First-principles data

* stibiocolumbite (NbSbO4): r²SCAN+rVV10 change of the mean refractive index with pressure 13.49 10⁻³ per GPa, largest stress-optic coefficient 14.4 per TPa, largest acousto-optic figure of merit for longitudinal sound 20.08 10⁻¹⁵ s³/kg, largest Brillouin figure n⁷p²/ρv 1072.6 10⁻⁹ m² s/kg